Calculated properties

HSE06 run on ZrSiO4 (I41/amd), P on Si's site next to a vacancy of O finished: metastable (+2/+3) CTL above the VBM = 3.14 eV, metastable (+2/+3) CTL below the CBM = 3.32 eV, metastable (+1/+2) CTL above the VBM = 1.76 eV, metastable (+1/+2) CTL below the CBM = 4.69 eV, metastable (−2/−1) CTL above the VBM = 5.65 eV, metastable (−2/−1) CTL below the CBM = 0.80 eV
r2SCAN run on hexagonal La2O3 (P-3m1, No. 164), (Zr_La–O_i) defect complex (remark: the host may rearrange around Zr_La–O_i(-3)) finished: metastable (−3/−2) CTL above the VBM = 4.37 eV
r2SCAN run on cubic Y2O3, (Zr_Y–v_Y) defect complex (remark: the host may rearrange around Zr_Y–v_Y(+1)) finished: metastable (0/+1) CTL above the VBM = 1.03 eV
r2SCAN run on bixbyite In2O3 (Ia-3, No. 206), (C_O–C_O) defect complex (remark: C_O–C_O(+6) may not be converged; a level of C_O–C_O may be missing) finished: metastable (+6/+7) CTL above the VBM = -0.74 eV, metastable (+5/+6) CTL above the VBM = -0.02 eV
HSE06 run on β-Ga2O3, C_O defect finished: metastable (+3/+4) CTL above the VBM = 2.46 eV, metastable (+3/+4) CTL below the CBM = 1.73 eV, metastable (+2/+3) CTL above the VBM = 2.19 eV, metastable (+2/+3) CTL below the CBM = 1.99 eV, metastable (+1/+2) CTL above the VBM = 2.64 eV, metastable (+1/+2) CTL below the CBM = 1.54 eV
HSE06 run on baddeleyite-type HfO2, (Mg_Hf–S_O) defect complex finished: metastable (−1/0) CTL above the VBM = 3.11 eV, metastable (−1/0) CTL below the CBM = 2.57 eV, metastable (−2/−1) CTL above the VBM = 2.08 eV, metastable (−2/−1) CTL below the CBM = 3.61 eV
HSE06 run on alpha-Al2O3 (R-3c), Cl on O's site next to interstitial O (remark: Cl_O–O_i(+5) can rearrange into a lower defect; Cl_O–O_i(+5) has rearranged away from the named sites; Cl_O–O_i(+5) may not be converged) finished: metastable (+4/+5) CTL above the VBM = 0.34 eV, metastable (+4/+5) CTL below the CBM = 7.77 eV
HSE06 run on monoclinic ZrO2 (P21/c, No. 14), (Cl_O–v_O) defect complex finished: metastable (+3/+4) CTL above the VBM = 0.00 eV, metastable (+3/+4) CTL below the CBM = 5.21 eV
HSE06 run on fluorite CaF2, (v_F–H_i) defect complex finished: metastable (+1/+2) CTL above the VBM = 6.02 eV, metastable (+1/+2) CTL below the CBM = 3.43 eV
HSE06 run on w-AlN, (C_N–Mg_Al) defect complex (remark: C_N–Mg_Al(+4) can rearrange into a lower defect; C_N–Mg_Al(+4) may not be converged) finished: metastable (+3/+4) CTL above the VBM = 1.05 eV, metastable (+3/+4) CTL below the CBM = 4.54 eV
r2SCAN run on α-quartz SiO2 (P3221), As on Si's site next to interstitial F finished: metastable (−1/0) CTL above the VBM = 4.66 eV
r2SCAN run on InGaZnO4 (P2/m, No. 10), (Ga_Zn–v_Zn) defect complex, an ordered alloy finished: metastable (0/+1) CTL above the VBM = -0.33 eV, metastable (−1/0) CTL above the VBM = 0.12 eV
r2SCAN run on 4H-SiC, (P_Si–O_i) defect complex finished: metastable (0/+1) CTL above the VBM = 2.47 eV, metastable (−1/0) CTL above the VBM = 1.15 eV
HSE06 run on HfZrO4 (Pc, No. 7), (Ga_Hf–Mg_Hf) defect complex, an ordered alloy (remark: the host may rearrange around Ga_Hf–Mg_Hf(-1)) finished: metastable (−2/−1) CTL above the VBM = 1.79 eV, metastable (−2/−1) CTL below the CBM = 3.79 eV
r2SCAN run on Si2N2O (Cmc21), N vacancy (remark: v_N(+3) can rearrange into a lower defect; v_N can rearrange into a lower defect) finished: metastable (+2/+3) CTL above the VBM = 0.02 eV
HSE06 run on beta-Si3N4, (O_N–O_N) defect complex (remark: the host may rearrange around O_N–O_N(-2)) finished: metastable (−2/−1) CTL above the VBM = 4.00 eV, metastable (−2/−1) CTL below the CBM = 1.78 eV
HSE06 run on zincblende GaP (F-43m, No. 216), v_P defect (remark: v_P(-3) can rearrange into a lower defect; v_P can rearrange into a lower defect; a lower state of v_P(-3) may be missing) finished: metastable (−3/−2) CTL above the VBM = 2.04 eV, metastable (−3/−2) CTL below the CBM = 0.20 eV
HSE06 run on cubic Sc2O3, (F_O–N_O) defect complex (remark: the host may rearrange around F_O–N_O(+5)) finished: metastable (+4/+5) CTL above the VBM = 1.06 eV, metastable (+4/+5) CTL below the CBM = 4.63 eV
HSE06 run on wurtzite GaN, (In_Ga–F_i) defect complex (remark: In_Ga–F_i can rearrange into a lower defect) finished: metastable (−1/0) CTL above the VBM = 0.55 eV, metastable (−1/0) CTL below the CBM = 2.64 eV